Calculated properties

According to DFT-r2SCAN, monoclinic Nb4MnRuIr6 (C2/m) has a density of 15.37 g/cm³, a mean distance to the nearest neighbour of 2.706 Å, a lattice constant a of 7.906 Å, a lattice constant b of 7.653 Å, a lattice constant c of 6.319 Å and a β of the conventional cell of 108.2 °.
According to DFT-PBEsol, orthorhombic YMgCo2Ni2 (Imm2) has a density of 7.03 g/cm³, an energy above competing phases of 21 meV/atom and a states at Fermi level of 0.95 per eV per atom.
At the r2SCAN+rVV10 level, IrO3F (P-1) shows a density of 6.87 g/cm³, an energy above competing phases of 15 meV/atom, a cohesive energy of 4.29 eV/atom and a states at Fermi level of 0.46 per eV per atom.
According to DFT (LDA), Rh3P2 (P-4m2) has a density of 9.19 g/cm³, an energy above competing phases of 61 meV/atom and a states at Fermi level of 0.47 per eV per atom.